Na<sub>2</sub>SrPuO<sub>4</sub> (sodium strontium plutonium oxide) (space group P2/m, no. 10); r²SCAN; energy above hull 30 meV/atom; cohesive energy 4.98 eV/atom; density 6.12 g/cm³; formation energy with spin-orbit coupling -2.676 eV/atom
KCo2PdCl8 (space group P-1); r²SCAN+U+rVV10 shifted to the HSE06 gap; calculated onset above band gap 0.18 eV; onset of direct absorption at 10 per μm 2.07 eV; direct absorption at 589 nm 12 per μm; efficiency of an ideal solar cell 0.5 μm thick by direct absorption 25.5 %
LaCoSi (lanthanum cobalt silicide) (space group P4/nmm, no. 129), double counting: fixed, kelvin: 600; PBEsol+DMFT at 600 K with a fixed double counting; magnetic ions' share of the states at the poorer edge of the gap by DMFT, taken as 0 if there is no gap or a wide band sets it 0.00 %
Ti<sub>3</sub>Nb<sub>2</sub>Mo<sub>3</sub> intermetallic (space group Immm, no. 71); r²SCAN; shear modulus 37.3 GPa; Young's modulus 104 GPa; Poisson ratio 0.40; density 7.79 g/cm³; hydrostatic bulk modulus 166 GPa; universal anisotropy index 2.5